Computed values

Compound, Space group, Functional, Result
RuCoNi2, P-6m2, PET-OMat-S (machine-learned potential), unit cell volume (Z = 1) 47.04 Å³; volume per atom 11.76 Å³
rhombohedral SnHfO3, "R3m, #160", MACE-MPA-0 (machine-learned potential), "unit cell volume (hexagonal axes, 15 atoms) 223.5 Å³; volume per atom 14.90 Å³"